Computed values

Formula	Symmetry	Case	Theory	Remark	Result
monoclinic HfTi$_4$Bi	C2/m, No. 12	-	DFT (r2SCAN)	-	plasma frequency 1.74 eV; root-mean-square Fermi velocity 1.88 ×10⁵ m/s; ρ·λ 33.1 ×10⁻¹⁶ Ω m²; minimum plasma frequency 1.32 eV; ω$_p$,max 2.09 eV; product of resistivity and electron mean free path along the most favourable axis 25.4 ×10⁻¹⁶ Ω m²
amorphous Ti73Bi27 oxide	-	-	r2SCAN+rVV10	a learned potential made the glass	Cahill–Pohl κ$_{min}$ at 300 K 0.89 W/(m K); Cahill–Pohl κ$_{min}$(T → ∞) 0.98 W/(m K); v$_L$ 4.66 km/s; v$_T$ 2.49 km/s
orthorhombic Rh$_2$Pd$_3$Bi$_4$	Cmcm, No. 63	-	r2SCAN+rVV10	-	density 12.29 g cm⁻³; decomposition energy (negative if stable) 11 meV per atom; atomization energy per atom 4.15 eV atom⁻¹; DOS at E$_F$ 0.50 per eV per atom
triclinic Ca$_4$TiSn$_3$Si$_4$O$_{20}$	P$\bar{1}$, No. 2	-	DFT (r2SCAN)	-	B/G 2.06; longitudinal sound velocity v$_L$ 6.98 km/s; transverse wave speed c$_T$ 3.79 km/s; average elastic wave velocity v$_m$ 4.23 km/s; T$_D$ 549 K; minimum lattice thermal conductivity 1.5 W/(m K)
CsSiO6I	P312, no. 149	-	LAK	-	volume per atom 16 Å³/atom
orthorhombic PdNiGe$_2$	Pmc2$_1$, No. 26	-	DFT (PBEsol)	-	E$_{form}$ -0.4 eV atom⁻¹
rhombohedral CsYIn$_2$Br$_6$	R3, No. 146	-	DFT (PBEsol)	-	lattice constant a 8.057 Å; c 21.02 Å; density 3.924 g cm⁻³; nearest-neighbor distance averaged over all atoms 2.936 Å; average nearest-neighbor distance for bromine atoms 2.789 Å
monoclinic Sr$_2$ScSbO$_6$	P2$_1$/c, No. 14	F at the O position (F$_\text{O}$), 4e site (0.2, 0.01, 0.26)	hybrid DFT (HSE06)	-	(+1/−1) transition level above the valence band 4.21 eV; (+1/−1) transition level below the conduction band 1.49 eV
Pd (001)/Li$_2$SiO$_3$ (100) interface	-	-	r2SCAN+rVV10 with HSE06 band edges	-	electron Schottky barrier 3.64 eV
tetragonal Na$_2$SrAu$_2$	P4$_2$/mnm, No. 136	-	a learned potential, on a structure that the potential relaxed and DFT didn't	-	MLIP-relaxed volume (no DFT relaxation) 26.42 Å³/atom; MLIP formation energy (MLIP-relaxed structure, no DFT relaxation) -0.313 eV atom⁻¹; MLIP energy above competing phases (MLIP-relaxed structure, no DFT relaxation) 72 meV per atom
tetragonal ZrNbCu$_2$Si$_4$	P4mm, No. 99	-	DFT (r2SCAN)	-	unscreened Drude plasma energy 3.05 eV; lowest bare plasma energy over all polarisations 1.68 eV; lowest-energy plasmon 18.82 eV; solar-weighted absorptance of an optically thick sample 46 %; T$_{lum}$ (film thickness 10 nm) 20 %; spectral width of the hyperbolic regime 0.06 eV
NiAl (110)/YAlO$_3$ (100) interface	-	-	r2SCAN+rVV10 with HSE06 band edges	-	electron Schottky barrier 3.13 eV